First-principles data

At the DFT (r2SCAN) level, monoclinic GaCuPrSrO5 (space group Cc, No. 9) shows a unit-cell volume (Z = 4) of 484.6 Å³.
According to DFT (r2SCAN), orthorhombic cobalt phosphide (Co2P) (space group Pnma, No. 62) has a unit-cell volume (12 atoms) of 127.6 Å³.
According to DFT (r2SCAN), tetragonal cadmium mercury sulfide (CdHgS2) (space group P-4m2, No. 115) has a unit-cell volume of 205.7 Å³ and a number of formula units Z of 2.
According to DFT (r2SCAN), monoclinic Fe2Nd2Si2C (space group C2/m, No. 12) has a unit-cell volume (Z = 2) of 240.2 Å³.